Computed values

Q: What does r²SCAN+U give for FeScIrO6 in P-31c?
A: The unit cell volume (Z = 2) is 195.3 Å³.

Task: estimate the optB86b-vdW result for AgTiOF3 in Pc.
Answer: unit-cell volume (12 atoms) 160.8 Å³ and volume per atom 13.40 Å³

Task: estimate the r²SCAN+rVV10 result for BaAgScSe3 in Pnma.
Answer: unit-cell volume 609.8 Å³ and number of formula units Z 4

Q: What does r²SCAN+rVV10 give for KTh2Ga2Ge2N2 in R-3m?
A: The cell volume (hexagonal axes, 81 atoms) is 1877 Å³.

Q: What does PET-OMat-S (machine-learned potential) give for TiCoSi4 in Amm2?
A: The conventional cell volume is 157.9 Å³ and the number of atoms in the cell is 12.

Task: estimate the DFT (r2SCAN) result for Li2CuTaS4 in P-42m.
Answer: cell volume V 202.2 Å³ and number of formula units Z 1

Q: What does PBEsol+D4 give for ordered K0.25Rb0.75LiTe in Fmm2?
A: The volume of the conventional unit cell (48 atoms) is 1445 Å³.

Q: What does PET-OMat-S (machine-learned potential) give for ordered Ba0.5Ca1.5Zn in P4mm?
A: The volume of the unit cell is 200.9 Å³ and the number of atoms in the cell is 6.

Q: What does DFT (r2SCAN) give for LaCuSi in P63/mmc?
A: The unit cell volume (6 atoms) is 128.8 Å³.

Task: estimate the CHGNet 0.3.0 (machine-learned potential) result for rock-salt niobium monocarbide in Fm-3m.
Answer: unit-cell volume (Z = 4) 91.50 Å³

Task: estimate the DFT (PBE) result for Ge2Bi2Te5 in Cm.
Answer: cell volume 608.0 Å³ and number of atoms in the cell 18

Task: estimate the HSE06+D3(BJ) result for PtSeTe in P-3m1.
Answer: volume of the conventional unit cell (Z = 2) 125.2 Å³ and volume per atom 20.87 Å³